YRu2 in P63/mmc, 99Ru Mössbauer spectrum | r2SCAN | average isomer shift relative to Ru metal 0.14 mm/s
orthorhombic Zr3TiRu4 in Pmmm, orthorhombic, 99Ru Mössbauer spectrum | r2SCAN | average isomer shift relative to Ru metal -0.04 mm/s
orthorhombic Ta3MnRu2 in Cmmm, orthorhombic, 99Ru Mössbauer spectrum | r2SCAN | average isomer shift relative to Ru metal 0.01 mm/s